DFT results

crystal	symmetry	functional	remark	magnetic moment [μB/formula unit]
CrSiO3	Pmma	r2SCAN+U	-	0.00
Mn₃Rh₂AuHg₂	Pmm2	r²SCAN	-	0.00
Mn₅Co₃Sb₄	P4̄2m	r²SCAN	-	0.00
YCo₂Cu₃	Pmma	r²SCAN	the magnetic order is undecided	2.57
MnCd₇SeTe₇	Pmm2	PBEsol	another spin order may be lower	5.00
CaMnO₃ (calcium manganite)	Pm3̄m	LDA	not the ground state	2.91
Zn₂Ru₂O₅	C2/m	r²SCAN	-	0.00
inverse spinel nickel gallate	Imma	r²SCAN	-	0.00